| formula | symmetry | functional | elastic constant (C11) [GPa] | elastic constant (C12) [GPa] | elastic constant (C13) [GPa] | elastic constant (C22) [GPa] | elastic constant (C23) [GPa] | elastic constant (C33) [GPa] |
|---|---|---|---|---|---|---|---|---|
| orthorhombic B2Rh3 | #43 | r²SCAN | 378 | 131 | 187 | 358 | 259 | 307 |